According to vdW-DF-cx, Au₃Cu₅In₈ in P-3m1 has a unit-cell volume of 322.2 Å³ and a number of atoms in the cell of 16. At the r²SCAN level, TiV3C2AsP in Cm shows a unit cell volume of 375.5 Å³ and a number of atoms in the cell of 32. According to r2SCAN+rVV10, Rb₂CeThSe₄ in P2/m has a unit-cell volume of 257.4 Å³ and a number of atoms in the cell of 8. According to r²SCAN, Mo₅Pd in Cmmm has a unit cell volume (12 atoms) of 186.8 Å³. At the r2SCAN+rVV10 level, Tl₂Cd₂O₃ in C2/m shows a volume of the conventional unit cell of 247.7 Å³ and a number of formula units Z of 2. At the rVV10 level, InBiS in C2/m shows a unit-cell volume (12 atoms) of 367.2 Å³ and a volume per atom of 30.60 Å³. According to PET-OMat-S+D3(BJ) (machine-learned potential), ZrSe2I2 in P-1 has a unit cell volume of 308.1 Å³ and a number of atoms in the cell of 10. At the r²SCAN level, AgGe₂O₂(AsO₄) in C2/c shows a volume of the unit cell (Z = 4) of 534.8 Å³ and a volume per atom of 13.37 Å³. At the DFT-LDA level, HfTiMnRh in P4mm shows a unit cell volume (Z = 1) of 57.15 Å³. According to GGA-PBEsol, MoPt₄Ni₄ in I4/mmm has a unit-cell volume of 236.5 Å³ and a number of atoms in the cell of 18. At the r²SCAN level, SnAs in P63/mmc (remark: doubtful: two programs disagree under PBEsol) shows a unit cell volume (4 atoms) of 114.6 Å³ and a volume per atom of 28.65 Å³. At the LAK level, Ba₂₀Ca₂₀Mg₁₉Si₃P₃₈ in Cm shows a unit cell volume (Z = 2) of 5372 Å³ and a volume per atom of 26.86 Å³. At the SOGGA level, HfPtNiGa in F-43m shows a unit cell volume (Z = 4) of 237.8 Å³. At the PET-MAD-S 1.6 (machine-learned potential) level, InAl₂AsP₂ in P3m1 shows a cell volume V (6 atoms) of 138.0 Å³. According to GGA-PBE, HgCd₃S₃Se in P3m1 has a unit-cell volume of 217.8 Å³ and a number of formula units Z of 1. At the r²SCAN level, Ti6O in P-31c shows a volume of the conventional unit cell of 212.9 Å³ and a number of atoms in the cell of 14.